TaSc3N4 in Cmmm, no. 65
functional: PBEsol
unit cell volume: 172.9 Å³
number of formula units Z: 2

Sc2GdN3 in P-3m1, no. 164
functional: r2SCAN
volume of the unit cell (Z = 1): 76.02 Å³

Ag2GeS3 in Cmc21, no. 36
functional: r2SCAN
volume of the unit cell (Z = 4): 535.2 Å³
volume per atom: 22.30 Å³

Ba2SeI in R-3m, no. 166
functional: r2SCAN+rVV10
unit cell volume (hexagonal axes, Z = 3): 462.6 Å³

Sc4V2O9 in P-3c1
functional: r2SCAN
conventional cell volume (30 atoms): 334.5 Å³
volume per atom: 11.15 Å³

TiC2O6 in P21/c, no. 14
functional: HSEsol
cell volume (18 atoms): 215.1 Å³

FePd2 in P-3m1
functional: r2SCAN
cell volume V (Z = 1): 42.60 Å³

SnZrSe2S2 in P-4, no. 81
functional: PBEsol
unit cell volume (12 atoms): 347.6 Å³
volume per atom: 28.97 Å³

ReSr2O4 in I4/m, no. 87
functional: HSE06
unit-cell volume: 480.8 Å³
number of atoms in the cell: 28
volume per atom: 17.17 Å³

Cu5AgSb2 in Amm2, no. 38
functional: SevenNet-l3i5 (machine-learned potential)
cell volume V (16 atoms): 257.5 Å³
volume per atom: 16.09 Å³

NiC2N2H8(C2O4) in C2/m, no. 12
functional: r2SCAN+rVV10
unit cell volume (38 atoms): 313.1 Å³
volume per atom: 8.240 Å³

ordered MgS0.75Te0.25 in P3m1, no. 156
functional: MACE-MPA-0 (machine-learned potential)
volume of the unit cell: 206.8 Å³
number of atoms in the cell: 8